Computed values

With DFT-r2SCAN, we obtain for rocksaline MgMoN2 a formation energy of -1.1 eV atom⁻¹.